DFT results

When HfSiZn₂ (P4/mmm, #123) is calculated with DFT (r2SCAN), the Hf-site V_zz is -2.34 ×10²¹ V/m², the EFG asymmetry (Hf) is 0.00, the abs(C_Q) for Hf is 191 MHz, the highest pure quadrupole resonance frequency of hafnium is 40.8 MHz, the Zn-site V_zz is 4.68 ×10²¹ V/m² and the EFG asymmetry (Zn) is 0.94.
When Y2Ir3Ge (P63/mmc) is calculated with DFT (r2SCAN), the K_0 is 180 GPa.
We ran r²SCAN+rVV10 on C₁₈H₃₆N₈O₈S₂ (P1̄, #2) and found that its formation energy from the elements is -0.42 eV atom⁻¹.
When Co₂Nb₃PtSi₃ (P3m1, #156) is calculated with SevenNet-l3i5 (machine-learned potential), the formation energy from the elements is -0.42 eV atom⁻¹.
We ran DFT (r2SCAN) on Y5Ru4Pt (P4/mmm) and found that its shear modulus is 50.2 GPa, its Young's modulus (Y) is 132 GPa, its Poisson's ratio σ is 0.32, its mass per unit volume is 8.75 g cm⁻³, its bulk modulus is 120 GPa and its universal elastic anisotropy index is 0.32.
We ran MACE-MPA-0 (machine-learned potential) on TiFeCoIn (F-43m) (remark: without LO-TO splitting) and found that its highest optical phonon frequency at Γ is 222 cm^-1.
We ran r²SCAN+U on Mn and Ti on each other's sites in MnO₈Sr₄Ti (Cmmm, #65) (charge: 0) and found that its site-exchange energy for two neighboring atoms is 0.25 eV.
When rhombohedral NaInS₂ (101̄4)/orthorhombic AlInN₂ (010) [wurtzite (10-10)] is calculated with r²SCAN+rVV10 with HSE06 band edges, the band offset VBM(NaInS₂) − VBM(AlInN₂) is -0.37 eV and the band offset CBM(NaInS₂) − CBM(AlInN₂) is -0.08 eV.